| crystal | symmetry | theory | result |
|---|---|---|---|
| Fe₃Te₂Se | Cmm2 | r²SCAN+rVV10 | Se 4p electron count per atom (filled states) 4.7; centroid of the occupied Se 4p PDOS (E_VBM = 0) -4.07 eV |
| Ca₂V₃O₈ | P6₃ | r²SCAN+U | V 3d electron count per atom (filled states) 2.9; centroid of the occupied V 3d PDOS (E_VBM = 0) -3.39 eV; O 2p electron count per atom (filled states) 5.0; centroid of the occupied O 2p PDOS (E_VBM = 0) -3.45 eV |
| TiF4 | C2/c | r²SCAN+rVV10 | Ti 3d electron count per atom (filled states) 1.8; centroid of the occupied Ti 3d PDOS (E_VBM = 0) -2.32 eV; F 2p electron count per atom (filled states) 5.5; centroid of the occupied F 2p PDOS (E_VBM = 0) -1.39 eV |
| Ru₂HfSn | P4/mmm | r2SCAN meta-GGA | Sn 5p electron count per atom (filled states) 2.6; E_F-referenced center of mass of the occupied Sn 5p partial DOS -4.54 eV |
| La₃Pt₈Ag | R3m | r2SCAN meta-GGA | La 5d electron count per atom (filled states) 2.2; E_F-referenced center of mass of the occupied La 5d partial DOS -3.36 eV; La 4f electron count per atom (filled states) 0.2; E_F-referenced center of mass of the occupied La 4f partial DOS -2.59 eV; Pt 5d electron count per atom (filled states) 8.9; E_F-referenced center of mass of the occupied Pt 5d partial DOS -3.36 eV |
| ScMg₂CBi | P4/mmm | r2SCAN meta-GGA | Bi 6p electron count per atom (filled states) 4.5; E_F-referenced center of mass of the occupied Bi 6p partial DOS -3.00 eV |
| MnGeO₃ ilmenite | - | r²SCAN+U | O 2p electron count per atom (filled states) 5.1; centroid of the occupied O 2p PDOS (E_VBM = 0) -3.82 eV |
| Sc6Ru2Al | Immm | r2SCAN meta-GGA | Sc 3d electron count per atom (filled states) 1.8; E_F-referenced center of mass of the occupied Sc 3d partial DOS -1.62 eV; Ru 4d electron count per atom (filled states) 7.6; E_F-referenced center of mass of the occupied Ru 4d partial DOS -2.34 eV; Al 3p electron count per atom (filled states) 2.8; E_F-referenced center of mass of the occupied Al 3p partial DOS -1.95 eV |
| HfZr₂Ti | I4̄m2 | r2SCAN meta-GGA | Hf 5d electron count per atom (filled states) 3.0; E_F-referenced center of mass of the occupied Hf 5d partial DOS -1.48 eV; Zr 4d electron count per atom (filled states) 3.2; E_F-referenced center of mass of the occupied Zr 4d partial DOS -1.47 eV; Ti 3d electron count per atom (filled states) 2.7; E_F-referenced center of mass of the occupied Ti 3d partial DOS -1.15 eV |
| Ag8VS6 | Pmn21 | r2SCAN meta-GGA | Ag 4d electron count per atom (filled states) 9.8; E_F-referenced center of mass of the occupied Ag 4d partial DOS -4.15 eV; V 3d electron count per atom (filled states) 3.7; E_F-referenced center of mass of the occupied V 3d partial DOS -2.64 eV; S 3p electron count per atom (filled states) 4.8; E_F-referenced center of mass of the occupied S 3p partial DOS -3.63 eV |
| CaMnB₄ | Cmmm | r2SCAN meta-GGA | Mn 3d electron count per atom (filled states) 5.6; E_F-referenced center of mass of the occupied Mn 3d partial DOS -3.07 eV; B 2p electron count per atom (filled states) 2.7; E_F-referenced center of mass of the occupied B 2p partial DOS -4.25 eV |
| C18H20B2F6MnN12Sb | P-1 | r²SCAN+rVV10 | Mn 3d electron count per atom (filled states) 5.3; centroid of the occupied Mn 3d PDOS (E_VBM = 0) -2.53 eV; Sb 5s electron count per atom (filled states) 0.6; centroid of the occupied Sb 5s PDOS (E_VBM = 0) -10.64 eV; Sb 5p electron count per atom (filled states) 0.8; centroid of the occupied Sb 5p PDOS (E_VBM = 0) -7.51 eV |
| LaIr₂B₂C | I4/mmm | r2SCAN meta-GGA | La 5d electron count per atom (filled states) 1.9; E_F-referenced center of mass of the occupied La 5d partial DOS -3.33 eV; La 4f electron count per atom (filled states) 0.2; E_F-referenced center of mass of the occupied La 4f partial DOS -1.88 eV; Ir 5d electron count per atom (filled states) 7.9; E_F-referenced center of mass of the occupied Ir 5d partial DOS -2.85 eV |
| Ca₃Ce₂HfN₆ | C2/m | r2SCAN meta-GGA | Ce 5d electron count per atom (filled states) 1.8; centroid of the occupied Ce 5d PDOS (E_VBM = 0) -2.08 eV; Ce 4f electron count per atom (filled states) 1.0; centroid of the occupied Ce 4f PDOS (E_VBM = 0) -0.78 eV; Hf 5d electron count per atom (filled states) 2.1; centroid of the occupied Hf 5d PDOS (E_VBM = 0) -2.08 eV |
| ScMg₁₂ | I4/mmm | r2SCAN meta-GGA | Sc 3d electron count per atom (filled states) 2.1; E_F-referenced center of mass of the occupied Sc 3d partial DOS -0.84 eV |
| Sc₆Ge₂SbSe₃ | C2/m | r2SCAN meta-GGA | Sb 5s electron count per atom (filled states) 1.6; E_F-referenced center of mass of the occupied Sb 5s partial DOS -9.95 eV; Sb 5p electron count per atom (filled states) 4.0; E_F-referenced center of mass of the occupied Sb 5p partial DOS -2.91 eV; Se 4p electron count per atom (filled states) 4.8; E_F-referenced center of mass of the occupied Se 4p partial DOS -4.58 eV |